Within r²SCAN + SOC, CB electrons in wurtzite InAs (remark: The undoped crystal's own electrons and holes change the coefficient by 10 μV/K or more up to 10¹⁸ per cm³ at 600 K and up to 10¹⁸ at 900 K, and the second set's often at heavier doping and lower temperature too. Those values hang on the gap, and on giving electrons and holes the same relaxation time. r2SCAN usually makes a gap too narrow. HSE06 gives these bands a gap of 0.36 eV) is found to have a thermopower S with 1e+18 carriers/cm³ at 900 K of -110 μV/K and a thermopower S with 1e+19 carriers/cm³ at 900 K of -93 μV/K.
Within r²SCAN, silver chromium sulfide (AgCrS2) (No. 194) is found to have an EFG tensor eigenvalue Vzz for Ag of -21.1 ×10²¹ V/m², a quadrupole asymmetry parameter for silver of 0.00, an EFG tensor eigenvalue Vzz for Cr of 1.23 ×10²¹ V/m², a quadrupole asymmetry parameter for chromium of 0.00, a Cr quadrupolar coupling magnitude of 4.47 MHz and a Cr NQR frequency ν_NQR (highest line) of 2.24 MHz.
Within GGA-PBEsol, Lu3InC (Pm-3m) is found to have a formation enthalpy of -0.59 eV atom⁻¹.
silver plutonium fluoride (Ag4PuF10) (No. 87) was studied in r²SCAN+U, where its saturation magnetization equals 0.11 T and its spin polarization at EF equals 100 %.